Calculations on 1T-lithium titanium disulfide (P3̄m1, no. 164) (-0.8% isotropic strain within the (112̄0) plane) with DFT-PBEsol yield an electron-phonon coupling constant λ of 0.691 and an electrons' mean free path at 300 K of 2.030 nm.
With DFT-PBEsol, we obtain for nickel(I) iodide (Fm3̄m, no. 225) (remark: doubtful) an electron-phonon coupling constant λ of 0.457.
With DFT-PBEsol, we obtain for CsCl-type LiAg an electron-phonon coupling constant λ of 0.398 and an electrons' mean free path at 300 K of 14.47 nm.
With DFT-PBEsol, we obtain for AlB2-type titanium diboride (P6/mmm, no. 191) (under an applied pressure of 4.5 GPa) an electron-phonon coupling constant λ of 0.112 and an electrons' mean free path at 300 K of 43.62 nm.